Computed values

| formula | space group | system | functional | remark | result |
|---|---|---|---|---|---|
| monoclinic MgVP2O7 | P21/c, #14 | - | r2SCAN+U | - | me* (7° from c*) 0.54 m0; me* perpendicular to that axis 0.51 m0 |
| orthorhombic Sc3C2 | Fddd, #70 | - | r2SCAN | - | bulk modulus K 105 GPa |
| rhombohedral Ba2La2NiTe2O12 | R-3, #148 | point defect La_Te[0], supercell of 38 atoms | DD-RSH-CAM | - | theoretical largest spacing between adjacent energy levels near the Fermi level 1.310 eV; theoretical gap between the highest occupied and lowest unoccupied levels 0.000 eV; total spin moment ms of the cell 5 μB; largest on-site spin moment 1.857 μB |
| δ-NbN(100) grown on YScO3(001) | - | - | r2SCAN+rVV10 | - | minimum distance across the interface d_min 2.05 Å; interface dipole potential 0.37 eV |
| rhombohedral NaB6C6N12H30I | R-3, #148 | - | r2SCAN+rVV10 | - | band gap pressure coefficient 24.2 meV/GPa; theoretical slope of Eg versus the natural logarithm of volume -0.38 eV; theoretical direct-gap volume deformation potential aV -0.38 eV; B 15.8 GPa |
| orthorhombic ordered Sc0.75Ga0.25N | Cmmm, #65 | -1% (010) biaxial strain | r2SCAN | - | minimum optical phonon frequency ω_min at the Γ point (imaginary modes negative) 70.89 1/cm |
| tetragonal CsMn4Cl9 | I41/a, #88 | - | r2SCAN+U+rVV10 | - | maximum spin moment within an atomic sphere 4.44 μB; ΔE (lowest non-altermagnetic order minus lowest altermagnetic order) -0.4 meV per magnetic atom |
| Ru2As3P | Pm | - | HSE12 | - | theoretical band gap 1.06 eV |
| tetragonal HfTi2Al5 | I4/mmm, #139 | - | r2SCAN | - | unscreened free-electron (Drude) plasma energy 3.95 eV; minimum Drude plasma frequency over polarization directions 3.20 eV; lowest plasmon frequency 16.76 eV; −ε′/ε″ (633 nm) 0.00; absorptance averaged over the solar spectrum in the opaque limit 43 %; fraction of daylight transmitted by a 10-nm-thick film 20 % |
| trigonal Bi3Sb2Te | P-3m1, #164 | - | r2SCAN | - | formation energy per atom -0.01 eV/atom |
| tetragonal Li2CaGeO4 | I-42m, #121 | point defect Li_Ge | r2SCAN with HSE06 band edges | - | (2+/3+) triple donor level above the valence band 0.42 eV; (2+/3+) triple donor level below the conduction band 5.76 eV; (1-/0) acceptor level above the valence band 2.04 eV; (1-/0) acceptor level below the conduction band 4.13 eV; (3-/2-) triple acceptor level above the valence band 3.71 eV; (3-/2-) triple acceptor level below the conduction band 2.46 eV |
| monoclinic ZrTeS | C2/m, #12 | - | HSE06 | - | theoretical minimum direct energy gap 0.69 eV; theoretical band gap in the presence of spin-orbit coupling 0.13 eV; theoretical minimum vertical band gap in the presence of SOC 0.59 eV |
| triclinic C8H14Cl4CuN4S2 | P-1, #2 | - | r2SCAN+rVV10 | - | energy above the ground-state hull 198 meV atom⁻¹; cohesive energy per atom 4.20 eV/atom; crystallographic density Dx 1.83 g/cm3 |
| cubic TiTa3C4 | Pm-3m, #221 | - | r2SCAN | - | absorptive part of the interband relative permittivity at 0.5 eV 16; absorptive part of the interband relative permittivity at 0.75 eV 9.0; absorptive part of the interband relative permittivity at 1 eV 8.8; absorptive part of the interband relative permittivity at 1.25 eV 8.0; absorptive part of the interband relative permittivity at 1.5 eV 8.2; absorptive part of the interband relative permittivity at 2 eV 7.7 |
| MgFeV(P2O7)2 | P1 | at 600 K | r2SCAN+U | - | cubic anharmonic force as a percentage of the harmonic force at classical thermal displacements 19; percentage share of four-phonon interactions in the scattering of heat-conducting phonons 23; wave-like tunneling share of κL in percent 37 |
| tetragonal YHfAl | P4/nmm, #129 | - | r2SCAN | - | absorptive part of the interband relative permittivity at 3 eV 9.1; absorptive part of the interband relative permittivity at 5 eV 5.4 |
| AlGaAs2(112) [zincblende (110)]/AlInN2(100) [wurtzite (11-20)] interface | - | - | r2SCAN+rVV10 with HSE06 band edges | - | VBO (AlGaAs2 relative to AlInN2) 0.95 eV; CBO (AlGaAs2 relative to AlInN2) 0.19 eV |
| trigonal NbVO4F2 | P31, #144 | - | r2SCAN+rVV10 | - | net magnetic moment μ 0.00 Bohr magnetons per atom |
| triclinic C22H32N12O10Zn | P-1, #2 | - | HSE06 | - | theoretical minimum direct energy gap 3.85 eV; theoretical band gap in the presence of spin-orbit coupling 3.82 eV |
| monoclinic GeS | P21/m, #11 | point defect N_S, in the growth limit that most favours this defect | r2SCAN+rVV10 with HSE06 band edges | The perfect crystal gains by a distortion that a defect or a carrier set off in another calculation, so it is probably unstable at 0 K, and these numbers are for the undistorted form | formation energy for EF in the middle of the band gap 1.48 eV |
| cubic LuNi4Au (100) surface | F-43m, #216 | outermost layer half a layer of Au, subsurface 2 Ni | r2SCAN | - | E_vac − EF 4.73 eV |
| Ag3MnBr2F6 | C2/m | - | r2SCAN+U | - | ρλ along the worst axis 101 ×10⁻¹⁶ Ω m²; spin polarisation of the current 42 % |
| Ca2BiSbO6 | R-3 | W substituting for Sb, 1 in 4 | r2SCAN | doubtful | substitutional energy -1.62 eV |
| Pd5Cu | P-62m | - | HSE06 | - | formation energy per atom -0.04 eV/atom |